1. Ir3Pt (P4/mmm), (110) surface, 5.8 Å film: SG4 near-Fermi-level density of states (DOS, window half-width ≈ 0.2 eV) 1.317 states/eV per atom
2. Pd1 Te4 (#53): r²SCAN+rVV10 B0 41 GPa
3. cubic lead telluride (100) deposited on tetragonal HgCdTe2(001) [zincblende (100)]: r²SCAN+rVV10 work of separation W_sep 0.462 J m-2, minimum atom–atom distance between film and substrate 3.36 angstrom, interface dipole potential step ΔV 0.0717 eV
4. F1 Mg1 Sb1 Sr1 (#129), (101) surface plane: r²SCAN γ_surf 0.58 J m-2
5. Ga1 Pt3 Zn2 (#164): r²SCAN L* 76, CIELAB a* 6, b* value 13, colour coordinate C* (CIELAB) 15
6. Al1 Co2 Er2 (#71): r²SCAN B0 91 GPa
7. In2 La1 Ni1 (#63): r²SCAN density of states at the Fermi level 0.62 per eV per atom
8. Yb3Rh2H12 (P-3m1): r²SCAN hull distance 0.0 meV atom⁻¹, cohesive energy (E_coh) 3.22 eV per atom, density ρ 7.46 g cm⁻³, formation enthalpy with spin-orbit coupling -0.571 eV per atom